Simulation summary

amorphous Ge28In10Te34S28 was studied in r²SCAN with HSE06's shift (remark: a learned potential made the glass), where its refractive index at 1550 nm equals 3.493. Within r2SCAN meta-GGA, Ti3Rh6SnPb2 (Immm) is found to have a density of states within about 0.4 eV of the Fermi level of 0.545 states/eV per atom. molybdenum(IV) oxide (Fm-3m, No. 225) was studied in GW (G0W0@r²SCAN), where its calculated least direct gap equals 3.30 eV, its calculated band gap with spin-orbit coupling equals 1.99 eV, its distance between the two spins' valence tops equals 1.65 eV, its distance between the two spins' conduction bottoms equals 0.91 eV, its quasiparticle weight at valence top equals 0.76 and its quasiparticle weight at conduction bottom equals 0.76. CrCdInF6 (P312, No. 149) was studied in MS-PBEl, where its formation energy equals -2.2 eV/atom.